Computed values

Calculations on La3Ru in Pnma with PBEsol, harmonic, at constant volume yield a constant-volume heat capacity at 298 K (PBEsol, harmonic approximation) of 98.8 J/(mol K).